DFT results

r2SCAN+rVV10 with HSE06 band edges run on RbDyS₂ (R3̄m), V_{S} (remark: further charges may be stable) finished: unpaired-spin count for q = +2 = 0.00, unpaired-spin count for q = +1 = 1, unpaired-spin count for q = 0 = 0.00
r2SCAN with HSE06 band edges run on SrCuScS₃ (Cmcm), Fe_{Sc} (remark: further charges may be stable) finished: unpaired-spin count for q = 0 = 5, unpaired-spin count for q = -1 = 4
r2SCAN with HSE06 band edges run on BaNiO₂ (Cmcm), F_{O} finished: unpaired-spin count for q = 0 = 1, unpaired-spin count for q = -1 = 0.00
r2SCAN with HSE06 band edges run on ilmenite-type ZnTiO3 (R-3), F on O's site (remark: further charges may be stable) finished: unpaired-spin count for q = +1 = 0.00, unpaired-spin count for q = 0 = 1
r2SCAN with HSE06 band edges run on tantalum(V) oxide (Cm), Nb_{Ta}, Wyck. 2a, frac. coords. 0.48 0 0.45 (remark: further charges may be stable) finished: unpaired-spin count for q = 0 = 0.00, unpaired-spin count for q = -1 = 1
r2SCAN with HSE06 band edges run on Sr₂MgTeO₆ (C2/m), V_{Sr} finished: unpaired-spin count for q = -1 = 1, unpaired-spin count for q = -2 = 0.00
r2SCAN+rVV10 with HSE06 band edges run on WO2Cl2 (Pmc21), O vacancy, site 2a at 0 0.01 0.23 (remark: further charges may be stable) finished: unpaired-spin count for q = +2 = 0.00, unpaired-spin count for q = +1 = 1
r2SCAN with HSE06 band edges run on CaHfTi₂O₇ (P1̄), Al_{Hf}, Wyckoff 2i, at 0.5 0.76 0.97 in direct coordinates finished: unpaired-spin count for q = +3 = 0.00, unpaired-spin count for q = +2 = 1, unpaired-spin count for q = +1 = 0.00, unpaired-spin count for q = -1 = 0.00